DFT results

We ran r2SCAN on SrAg4In2Al intermetallic in R-3m and found that its ħω_p is 5.50 eV, its root mean square (RMS) electron velocity on the Fermi surface is 9.16 ×10⁵ m/s, its λ × ρ0 is 15.6 ×10⁻¹⁶ Ω m², its minimum plasma frequency is 2.76 eV, its maximum plasma frequency is 6.45 eV and its ρλ along the most favorable axis is 11.7 ×10⁻¹⁶ Ω m².
We ran r2SCAN on Zr6PdZn in I4/mmm and found that its ħω_p is 2.80 eV, its root mean square (RMS) electron velocity on the Fermi surface is 3.29 ×10⁵ m/s, its λ × ρ0 is 22.8 ×10⁻¹⁶ Ω m², its minimum plasma frequency is 2.61 eV, its maximum plasma frequency is 2.90 eV and its ρλ along the most favorable axis is 20.5 ×10⁻¹⁶ Ω m².
We ran r2SCAN on LaPt2ZnGa intermetallic in I-4m2 and found that its ħω_p is 5.39 eV, its root mean square (RMS) electron velocity on the Fermi surface is 6.41 ×10⁵ m/s, its λ × ρ0 is 11.3 ×10⁻¹⁶ Ω m², its minimum plasma frequency is 4.24 eV, its maximum plasma frequency is 5.88 eV and its ρλ along the most favorable axis is 9.35 ×10⁻¹⁶ Ω m².
We ran r2SCAN on Y2NbRu2 in Immm and found that its ħω_p is 4.37 eV, its root mean square (RMS) electron velocity on the Fermi surface is 4.50 ×10⁵ m/s, its λ × ρ0 is 12.3 ×10⁻¹⁶ Ω m², its minimum plasma frequency is 2.97 eV, its maximum plasma frequency is 4.94 eV and its ρλ along the most favorable axis is 9.61 ×10⁻¹⁶ Ω m².
When SrCa3Zn4 in P4/mmm is calculated with r2SCAN, the ħω_p is 5.30 eV, the root mean square (RMS) electron velocity on the Fermi surface is 6.54 ×10⁵ m/s, the λ × ρ0 is 12.2 ×10⁻¹⁶ Ω m², the minimum plasma frequency is 5.15 eV, the maximum plasma frequency is 5.38 eV and the ρλ along the most favorable axis is 12.2 ×10⁻¹⁶ Ω m².
When La2Co2SnGeC in Cm is calculated with r2SCAN, the ħω_p is 3.09 eV, the root mean square (RMS) electron velocity on the Fermi surface is 3.59 ×10⁵ m/s, the λ × ρ0 is 19.5 ×10⁻¹⁶ Ω m², the minimum plasma frequency is 2.69 eV, the maximum plasma frequency is 3.29 eV and the ρλ along the most favorable axis is 18.0 ×10⁻¹⁶ Ω m².
When calcium rhodium oxide (Ca2RhO4) in Pbam is calculated with r2SCAN, the ħω_p is 0.78 eV, the root mean square (RMS) electron velocity on the Fermi surface is 1.39 ×10⁵ m/s, the λ × ρ0 is 117 ×10⁻¹⁶ Ω m², the minimum plasma frequency is 0.32 eV, the maximum plasma frequency is 1.05 eV and the ρλ along the most favorable axis is 69.1 ×10⁻¹⁶ Ω m².
When Ca3Rh2Cu intermetallic in P4/mmm is calculated with r2SCAN, the ħω_p is 4.62 eV, the root mean square (RMS) electron velocity on the Fermi surface is 6.53 ×10⁵ m/s, the λ × ρ0 is 16.0 ×10⁻¹⁶ Ω m², the minimum plasma frequency is 3.98 eV, the maximum plasma frequency is 4.91 eV and the ρλ along the most favorable axis is 14.0 ×10⁻¹⁶ Ω m².
We ran r2SCAN on tantalum copper phosphide (Ta4CuP) in P4/mcc and found that its ħω_p is 3.37 eV, its root mean square (RMS) electron velocity on the Fermi surface is 3.09 ×10⁵ m/s, its λ × ρ0 is 14.3 ×10⁻¹⁶ Ω m², its minimum plasma frequency is 3.37 eV, its maximum plasma frequency is 3.38 eV and its ρλ along the most favorable axis is 13.8 ×10⁻¹⁶ Ω m².
When chromium iron antimonide (CrFeSb4) in P2/m is calculated with r2SCAN, the ħω_p is 1.70 eV, the root mean square (RMS) electron velocity on the Fermi surface is 2.00 ×10⁵ m/s, the λ × ρ0 is 41.8 ×10⁻¹⁶ Ω m², the minimum plasma frequency is 1.08 eV, the maximum plasma frequency is 2.37 eV and the ρλ along the most favorable axis is 26.6 ×10⁻¹⁶ Ω m².
When CuAu12Al6 in R-3 is calculated with r2SCAN, the ħω_p is 4.60 eV, the root mean square (RMS) electron velocity on the Fermi surface is 6.12 ×10⁵ m/s, the λ × ρ0 is 15.5 ×10⁻¹⁶ Ω m², the minimum plasma frequency is 4.52 eV, the maximum plasma frequency is 4.75 eV and the ρλ along the most favorable axis is 14.9 ×10⁻¹⁶ Ω m².
We ran r2SCAN on Co2AuTe4 in Fd-3m and found that its ħω_p is 3.10 eV, its root mean square (RMS) electron velocity on the Fermi surface is 5.30 ×10⁵ m/s and its λ × ρ0 is 27.7 ×10⁻¹⁶ Ω m².
We ran r2SCAN on Sr5Pd2Ag2 intermetallic in Cmce and found that its ħω_p is 2.44 eV, its root mean square (RMS) electron velocity on the Fermi surface is 3.54 ×10⁵ m/s, its λ × ρ0 is 32.5 ×10⁻¹⁶ Ω m², its minimum plasma frequency is 2.37 eV, its maximum plasma frequency is 2.56 eV and its ρλ along the most favorable axis is 30.7 ×10⁻¹⁶ Ω m².
We ran r2SCAN on Sr3Ni4Ge4 in Immm and found that its ħω_p is 3.37 eV, its root mean square (RMS) electron velocity on the Fermi surface is 3.95 ×10⁵ m/s, its λ × ρ0 is 18.4 ×10⁻¹⁶ Ω m², its minimum plasma frequency is 1.92 eV, its maximum plasma frequency is 4.32 eV and its ρλ along the most favorable axis is 11.8 ×10⁻¹⁶ Ω m².
We ran r2SCAN on Hf3Pd2PtAl3 intermetallic in P-6 and found that its ħω_p is 2.01 eV, its root mean square (RMS) electron velocity on the Fermi surface is 2.30 ×10⁵ m/s, its λ × ρ0 is 33.2 ×10⁻¹⁶ Ω m², its minimum plasma frequency is 1.45 eV, its maximum plasma frequency is 2.81 eV and its ρλ along the most favorable axis is 20.2 ×10⁻¹⁶ Ω m².
When Sc3CuAl3 intermetallic in Imm2 is calculated with r2SCAN, the ħω_p is 3.59 eV, the root mean square (RMS) electron velocity on the Fermi surface is 3.77 ×10⁵ m/s, the λ × ρ0 is 15.5 ×10⁻¹⁶ Ω m², the minimum plasma frequency is 2.46 eV, the maximum plasma frequency is 4.84 eV and the ρλ along the most favorable axis is 9.29 ×10⁻¹⁶ Ω m².
When Mg2SnBi in P4/mmm is calculated with r2SCAN+rVV10, the ħω_p is 9.24 eV, the root mean square (RMS) electron velocity on the Fermi surface is 14.3 ×10⁵ m/s, the λ × ρ0 is 8.54 ×10⁻¹⁶ Ω m², the minimum plasma frequency is 7.52 eV, the maximum plasma frequency is 9.99 eV and the ρλ along the most favorable axis is 7.58 ×10⁻¹⁶ Ω m².
We ran r2SCAN on BaLaN4 in C2 and found that its ħω_p is 4.58 eV, its root mean square (RMS) electron velocity on the Fermi surface is 5.01 ×10⁵ m/s, its λ × ρ0 is 12.2 ×10⁻¹⁶ Ω m², its minimum plasma frequency is 2.50 eV, its maximum plasma frequency is 5.33 eV and its ρλ along the most favorable axis is 8.89 ×10⁻¹⁶ Ω m².
When lanthanum palladium telluride (LaPd4Te2) in P42/mnm is calculated with r2SCAN, the ħω_p is 2.40 eV, the root mean square (RMS) electron velocity on the Fermi surface is 2.74 ×10⁵ m/s, the λ × ρ0 is 27.5 ×10⁻¹⁶ Ω m², the minimum plasma frequency is 1.62 eV, the maximum plasma frequency is 3.47 eV and the ρλ along the most favorable axis is 15.4 ×10⁻¹⁶ Ω m².
When ScRe2 intermetallic in P63/mmc is calculated with r2SCAN, the ħω_p is 4.08 eV, the root mean square (RMS) electron velocity on the Fermi surface is 4.07 ×10⁵ m/s, the λ × ρ0 is 13.1 ×10⁻¹⁶ Ω m², the minimum plasma frequency is 3.98 eV, the maximum plasma frequency is 4.28 eV and the ρλ along the most favorable axis is 11.7 ×10⁻¹⁶ Ω m².
We ran r2SCAN on hafnium aluminum silicide (HfAlSi) in Cmcm and found that its ħω_p is 4.84 eV, its root mean square (RMS) electron velocity on the Fermi surface is 5.86 ×10⁵ m/s, its λ × ρ0 is 13.7 ×10⁻¹⁶ Ω m², its minimum plasma frequency is 4.32 eV, its maximum plasma frequency is 5.45 eV and its ρλ along the most favorable axis is 11.7 ×10⁻¹⁶ Ω m².
When ScMgAu2 intermetallic in Fm-3m is calculated with r2SCAN, the ħω_p is 6.76 eV, the root mean square (RMS) electron velocity on the Fermi surface is 8.31 ×10⁵ m/s and the λ × ρ0 is 9.22 ×10⁻¹⁶ Ω m².
When LiScPd2 intermetallic in P4/mmm is calculated with r2SCAN, the ħω_p is 5.15 eV, the root mean square (RMS) electron velocity on the Fermi surface is 7.04 ×10⁵ m/s, the λ × ρ0 is 14.0 ×10⁻¹⁶ Ω m², the minimum plasma frequency is 4.85 eV, the maximum plasma frequency is 5.72 eV and the ρλ along the most favorable axis is 10.8 ×10⁻¹⁶ Ω m².
When LuV6Sn6 in P6/mmm is calculated with r2SCAN, the ħω_p is 1.92 eV, the root mean square (RMS) electron velocity on the Fermi surface is 3.13 ×10⁵ m/s, the λ × ρ0 is 44.7 ×10⁻¹⁶ Ω m², the minimum plasma frequency is 1.80 eV, the maximum plasma frequency is 1.98 eV and the ρλ along the most favorable axis is 43.5 ×10⁻¹⁶ Ω m².